Simulation summary

r²SCAN+rVV10 gives the 237Np Mössbauer resonance in tetragonal Ba2NpS6 (P42/nmc, no. 137) a Np Mössbauer isomer shift with respect to NpAl2 of 1 mm/s.
r²SCAN+rVV10 predicts that the 237Np Mössbauer resonance in monoclinic Rb2Np2SnSe6 (C2/m, no. 12) has a Np Mössbauer isomer shift with respect to NpAl2 of 3 mm/s.
r²SCAN predicts that the 237Np Mössbauer resonance in rhombohedral Na4CeNp3S8 (R-3m, no. 166) has a Np Mössbauer isomer shift with respect to NpAl2 of 22 mm/s.
r²SCAN gives the 237Np Mössbauer resonance in monoclinic K2Li2NpS4 (C2/m, no. 12) a Np Mössbauer isomer shift with respect to NpAl2 of -3 mm/s.
r²SCAN+rVV10 gives the 237Np Mössbauer resonance in monoclinic K3Pb2NpSe6 (C2/m, no. 12) a Np Mössbauer isomer shift with respect to NpAl2 of -5 mm/s.
r²SCAN gives the 237Np Mössbauer resonance in monoclinic Li5NpO6 (C2/m, no. 12) a Np Mössbauer isomer shift with respect to NpAl2 of -85 mm/s, a nuclear quadrupole coupling constant of neptunium of 36.76 mm/s, a main component Vzz of the EFG tensor at Np of 18.8 ×10²¹ V/m² and an asymmetry parameter of the electric field gradient at Np of 0.24.